Simulation summary

Compound, Space group, measured, Theory, Result
Rh8Pt, I4/mmm, -, r2SCAN, states at Fermi level with spin-orbit coupling 1.30 per eV per atom; cohesive energy with spin-orbit coupling 5.26 eV/atom
Sc(NH3)2Br3, P-1, -, r2SCAN+rVV10, "electrons per atom (filled shells, Br 4p) 5.5; band centre from the valence band top (filled shells, Br 4p) -1.18 eV"
SrGeIrO5, C2/c, -, r2SCAN, volume 12.8 Å³ per atom
CuSe6Cl2, P-1, -, r2SCAN, shear modulus 7 GPa; Young's modulus 19 GPa
Ni6AlSb, P4/mmm, -, r2SCAN, volume 11.7 Å³ per atom
CaMnF4, I4/mcm, -, r2SCAN+U, distance to the next valence band of its spin 0.74 eV
MnBr2, P-3m1, bulk modulus = 18.7 GPa, r2SCAN+U+rVV10, bulk modulus 22 GPa
Cs5Am2S4ICl8, Immm, -, r2SCAN+rVV10, distance to the next valence band of its spin 0.00 eV
C6H10NNaO9S, P-1, -, r2SCAN+rVV10, elastic constant (C11) 33.1 GPa; elastic constant (C12) 17.6 GPa; elastic constant (C13) 16.4 GPa; elastic constant (C22) 36.8 GPa; elastic constant (C23) 12.4 GPa; elastic constant (C33) 60.5 GPa
K2N3Br, P4/mbm, -, mBEEF, calculated band gap 4.59 eV
NaSrSCl, R3m, -, PET-OMat-S (machine-learned potential), lowest optical phonon at the zone centre (negative if imaginary) 97.76 cm⁻¹; mean lattice thermal conductivity at 300 K 1.988 W/(m K); lattice thermal conductivity across the c axis at 300 K 2.517 W/(m K); lattice thermal conductivity along the c axis at 300 K 0.931 W/(m K); mean lattice thermal conductivity at 300 K with a single isotope of each element 1.996 W/(m K)
FrNiVF6, Imma, -, r2SCAN+U, hole mass (along c) 32 m_e; hole mass (along b) 46 m_e
FeCo2Zn, Fm-3m, -, r2SCAN, formation energy -0.05 eV per atom
Pt2RhTe6, P-31m, -, r2SCAN+rVV10, nearest neighbours (Rh–Te) 2.65 Å; nearest neighbours (Pt–Te) 2.70 Å
C6H5Ag2ClO5S, P2_1/c, -, r2SCAN+rVV10, exfoliation energy without relaxing the layer 27.7 meV/Å²; layer spacing in the crystal 9.31 Å; shortest contact between layers 1.84 Å
Ag6Zn5Al, Cmmm, -, r2SCAN, "electrons per atom (filled shells, Ag 4d) 9.8; band centre from the Fermi level (filled shells, Ag 4d) -5.59 eV; electrons per atom (filled shells, Zn 3d) 10; band centre from the Fermi level (filled shells, Zn 3d) -7.92 eV; electrons per atom (filled shells, Al 3p) 3.1; band centre from the Fermi level (filled shells, Al 3p) -3.66 eV"